First-principles data

Calculations on GaAl2N3 in #164 with rMS-RPBEl yield a volume of the unit cell (Z = 1) of 52.96 Å³.

With DFT-LDA, we obtain for Cd2Zn3S3Se2 in #160 a conventional cell volume (hexagonal axes) of 667.0 Å³, a number of atoms in the cell of 30 and a volume per atom of 22.23 Å³.

With PBEsol+D3(BJ), we obtain for zinc-blende ZnSe in #216 a conventional cell volume (8 atoms) of 173.4 Å³.

With r2SCAN meta-GGA, we obtain for RuRh5AsP2 in #44 a volume of the unit cell (18 atoms) of 259.6 Å³.